Sc8VCu2 (C2/m) | PBEsol | mean distance d$_{avg}$ of the 8 nearest atoms from the V site 2.823 angstrom